Sr6N3Br2F in P-3m1 / DFT-HSE06 / theoretical smallest direct gap: 2.84 eV / theoretical E$_g$ (with SOC): 2.68 eV
LiMgGa$_4$ in P$\bar{6}$m2 / DFT-r2SCAN / volume-normalized absorption cross section of a small nanosphere in water (400–700 nm): 6.8 μm²/μm³ / volume-normalized absorption cross section of a small nanosphere in water (700–1350 nm): 5.3 μm²/μm³
dimolybdenum nitride in Fd$\bar{3}$m, double counting: following, bands: r2scan, kelvin: 600 / r2SCAN+DMFT at 600 K / magnetic-ion PDOS normalized to the total DOS at the poorer DMFT gap edge (0 when the gap is absent or determined by a wide band): 0.00 %
MnAlCrO$_4$ in Imma / r2SCAN+U / rms vibrational amplitude of manganese along a single axis at T = 0 K: 0.041 Å / rms vibrational amplitude of aluminum along a single axis at T = 0 K: 0.043 Å / rms vibrational amplitude of chromium along a single axis at T = 0 K: 0.036 Å / rms vibrational amplitude of oxygen along a single axis at T = 0 K: 0.050 Å